Simulation summary

Ba6Sr8Ca (R-3) by r2SCAN meta-GGA => barium 5p occupation number per atom 6.0, barium 5p band centre (filled states only, valence band top at zero) -14.73 eV
Ba₂PuAmO₆ (Immm) by r2SCAN+U => americium 6d occupation number per atom 1.4, americium 6d band centre (filled states only, valence band top at zero) -4.14 eV, americium 5f occupation number per atom 5.9, americium 5f band centre (filled states only, valence band top at zero) -1.52 eV, oxygen 2p occupation number per atom 4.8, oxygen 2p band centre (filled states only, valence band top at zero) -3.39 eV
C₁₃H₁₆O₂ (P1̄) by r2SCAN+rVV10 => carbon 2p occupation number per atom 2.8, carbon 2p band centre (filled states only, valence band top at zero) -5.48 eV, hydrogen 1s occupation number per atom 0.7, hydrogen 1s band centre (filled states only, valence band top at zero) -5.85 eV, oxygen 2p occupation number per atom 4.5, oxygen 2p band centre (filled states only, valence band top at zero) -4.88 eV
Sr₂GaSn₃ (Pmm2) by r2SCAN meta-GGA => tin 5p occupation number per atom 3.1, normalized first moment of the occupied Sn 5p projected density of states about E_F -2.47 eV
ScTi₃Zn₄ (P4/mmm) by r2SCAN meta-GGA => scandium 3d occupation number per atom 2.3, normalized first moment of the occupied Sc 3d projected density of states about E_F -1.65 eV, titanium 3d occupation number per atom 3.2, normalized first moment of the occupied Ti 3d projected density of states about E_F -1.37 eV, zinc 3d occupation number per atom 9.9, normalized first moment of the occupied Zn 3d projected density of states about E_F -7.28 eV
strontium metaniobate (SrNb₂O₆) (C2/m) by r2SCAN meta-GGA => niobium 4d occupation number per atom 2.5, niobium 4d band centre (filled states only, valence band top at zero) -3.05 eV, oxygen 2p occupation number per atom 4.9, oxygen 2p band centre (filled states only, valence band top at zero) -1.74 eV
FeNi₉Sn₂ (P4/mmm) by r2SCAN meta-GGA => tin 5p occupation number per atom 3.0, normalized first moment of the occupied Sn 5p projected density of states about E_F -4.61 eV
Cr₂MnC₂ (Cmcm) by r2SCAN meta-GGA => chromium 3d occupation number per atom 5.1, normalized first moment of the occupied Cr 3d projected density of states about E_F -2.99 eV, manganese 3d occupation number per atom 5.5, normalized first moment of the occupied Mn 3d projected density of states about E_F -3.14 eV, carbon 2p occupation number per atom 3.3, normalized first moment of the occupied C 2p projected density of states about E_F -5.26 eV